Computed values

1. hexagonal Nb6FeAs2 (space group P-62m): r2SCAN+rVV10 volume of the conventional unit cell (Z = 1) 147.6 Å³
2. tetragonal SrTiN2 (space group P4/nmm): DFT (PBEsol) volume of the conventional unit cell (8 atoms) 113.9 Å³
3. orthorhombic Tl2BiTe3 (space group Immm): r2SCAN+rVV10 volume of the conventional unit cell 400.1 Å³, number of formula units Z 2, volume per atom 33.34 Å³
4. ErAgPb (space group P-62m): DFT (PBEsol) volume of the conventional unit cell 217.1 Å³, number of formula units Z 3
5. tetragonal Mn2Ni3Sb2 (space group I-42d): r2SCAN meta-GGA volume of the conventional unit cell 422.8 Å³, number of atoms in the cell 28
6. Cs3Li3Sb2 (space group R-3m): r2SCAN meta-GGA volume of the conventional unit cell (hexagonal axes, 24 atoms) 961.5 Å³, volume per atom 40.06 Å³
7. C11H6ClO3P (space group P-1): r2SCAN+D3(BJ) volume of the conventional unit cell 488.8 Å³, number of formula units Z 2
8. C (space group Fd-3m): DFT-LDA volume of the conventional unit cell 44.57 Å³, number of atoms in the cell 8
9. orthorhombic Nb3Ti2Mo (space group Amm2): DFT (PBEsol) volume of the conventional unit cell 200.2 Å³, number of atoms in the cell 12
10. monoclinic Eu2Co(BO3)2 (space group C2/m): r2SCAN+U volume of the conventional unit cell 248.8 Å³, number of formula units Z 2
11. trigonal SrMgAg2In2 (space group P-3m1): HSE06 hybrid DFT volume of the conventional unit cell (Z = 1) 151.5 Å³
12. tetragonal Ir3Pt (space group P4/mmm): DFT (PBEsol) volume of the conventional unit cell (4 atoms) 57.20 Å³
13. PbSn2C3 (space group P3m1): DFT (PBEsol) volume of the conventional unit cell 100.1 Å³, number of formula units Z 1
14. tetragonal HfNbRh6 (space group P4/mmm): HSE06 hybrid DFT volume of the conventional unit cell 116.3 Å³, number of formula units Z 1
15. hexagonal Y6Cu2Ag (space group P-62m): r2SCAN+rVV10 volume of the conventional unit cell (9 atoms) 229.3 Å³
16. Sc5N4 (space group R-3m): r2SCAN+D3(BJ) volume of the conventional unit cell (hexagonal axes, Z = 3) 344.2 Å³, volume per atom 12.75 Å³
17. famatinite-type Cu3SbSe4: DFT-LDA volume of the conventional unit cell (16 atoms) 342.6 Å³, volume per atom 21.41 Å³
18. rhombohedral Ni4Be3Si2 (space group R-3m): DFT (PBEsol) volume of the conventional unit cell (hexagonal axes, Z = 3) 271.4 Å³
19. FeO (space group P42/mmc): r2SCANh volume of the conventional unit cell 47.56 Å³, number of formula units Z 2
20. orthorhombic Ba2YInSe5 (space group Cmc2_1): r2SCAN meta-GGA volume of the conventional unit cell 1095 Å³, number of formula units Z 4
21. hexagonal BaC2 (space group P6/mmm): r2SCAN+D3(BJ) volume of the conventional unit cell (Z = 1) 38.71 Å³, volume per atom 12.90 Å³
22. hexagonal Mn6PbGe (space group P-6m2): DFT (PBEsol) volume of the conventional unit cell 102.6 Å³, number of atoms in the cell 8
23. rhombohedral ZrSc2B6 (space group R-3m): PET-OMAD-S (machine-learned potential) volume of the conventional unit cell (hexagonal axes) 267.4 Å³, number of atoms in the cell 27
24. triclinic Sc2SnSe5 (space group P-1): r2SCAN+rVV10 volume of the conventional unit cell (Z = 4) 824.3 Å³, volume per atom 25.76 Å³
25. orthorhombic CeNp3O8 (space group Cmmm): r2SCAN+U volume of the conventional unit cell (24 atoms) 321.6 Å³, volume per atom 13.40 Å³
26. tetragonal Y5Cd4Al (space group P4/mmm): r2SCAN meta-GGA volume of the conventional unit cell (Z = 1) 255.6 Å³, volume per atom 25.56 Å³
27. cubic LaB6 (space group Pm-3m): PET-OMAD-S (machine-learned potential) volume of the conventional unit cell (Z = 1) 72.29 Å³, volume per atom 10.33 Å³
28. orthorhombic MoWO5 (space group Amm2): DFT (PBE) volume of the conventional unit cell (14 atoms) 186.7 Å³
29. trigonal Ge3C (space group P3m1): PET-OMAD-S (machine-learned potential) volume of the conventional unit cell 67.52 Å³, number of formula units Z 1
30. hexagonal AgAl3O5 (space group P-62m): r2SCAN meta-GGA volume of the conventional unit cell 367.6 Å³, number of atoms in the cell 36, volume per atom 10.21 Å³
31. rhombohedral MgSiPAs (space group R3m): DFT (PBEsol) volume of the conventional unit cell (hexagonal axes) 266.3 Å³, number of atoms in the cell 12
32. tetragonal Ba2Ag4SbAs3 (space group P-4m2): r2SCAN meta-GGA volume of the conventional unit cell 243.5 Å³, number of formula units Z 1, volume per atom 24.35 Å³